Simulation summary

* YPd₆Sb in P4/mmm, no. 123: DFT-HSE06 calculated electronic band gap Eg with SOC included 0.00 eV
* Mg₃AgAu₅ in P6₃/mcm, no. 193: DFT-r2SCAN closest Mg–Au contact distance 2.67 Å, nearest-neighbour Ag–Ag distance 2.83 Å, nearest-neighbour Au–Au distance 2.83 Å
* BaScIrO₆ in P312, no. 149: DFT-r2SCAN electron effective mass m* 16.00 m_0
* InAlSb2 in I-42d, holes: HSE06 with spin–orbit coupling thermoelectric power (TEP) at 600 K with doping of 1e+18 per cubic centimetre 515 μV K⁻¹, thermoelectric power (TEP) at 600 K with doping of 1e+19 per cubic centimetre 320 μV K⁻¹, thermoelectric power (TEP) at 600 K with doping of 1e+20 per cubic centimetre 146 μV K⁻¹, thermoelectric power (TEP) at 600 K with doping of 1e+21 per cubic centimetre 52 μV K⁻¹
* C₁₂H₁₀CoN₈ in P1̄, no. 2: r2SCAN+rVV10 B0 16 GPa
* NbS₄ in C2/c, no. 15, fluorine incorporated on the sulfur sublattice, Wyckoff site 8f, x = 0.23, y = 0.31, z = 0.76, optimal growth conditions for forming this defect: r2SCAN+rVV10 with HSE06 band edges (remark: further charges may be stable) defect formation enthalpy with the Fermi energy at midgap 0.66 eV
* Cr₂AlC(0001) [P6₃/mmc]/V₃Sb(110) [Pm3̄n] junction: r2SCAN+rVV10 work of separation per unit area 5.21 J/m2, minimum interfacial distance 2.07 Å, work function difference (film minus the substrate) 0.91 eV
* diamond cubic Si in Fd3̄m, no. 227, fluorine at an interstitial site neighboring substitutional sulfur: DFT-r2SCAN (+1/0) thermodynamic transition level above the valence band edge 0.73 eV